First-principles data

According to r2SCAN, Au at infinite dilution in V3Ni (Pm-3n) (remark: it replaces Ni; with a chemical potential of -0.68 eV for the replaced atom) has a heat of solution with respect to the pure elemental solute of -0.16 eV.
At the r2SCAN+rVV10 level, a dilute B substitutional in 2H graphite (carbon) shows a heat of solution with respect to the pure elemental solute of 1.03 eV, a ΔH_sol at saturation of 1.19 eV, a volume change of the host lattice of 4.1 Å³ per solute atom and a strongest solute–vacancy binding energy among neighboring sites of 2.66 eV.